Simulation summary

Within r2SCAN+rVV10 with HSE06 band edges, a vacancy on the antimony sublattice (V_Sb) in RbSb2 in C2/m (site 4i at 0.43 0 0.18, in the growth that favours it most) is found to have a formation energy with Fermi level at valence band top (charge 0) of 0.96 eV and a formation energy with Fermi level at valence band top (charge -1) of 1.04 eV.
Within DFT-r2SCAN, Ga2In4Ca in Cmmm is found to have a nearest neighbours (Ga–Ga) of 2.44 Å, a nearest neighbours (In–Ga) of 2.86 Å and a nearest neighbours (Ca–Ga) of 3.45 Å.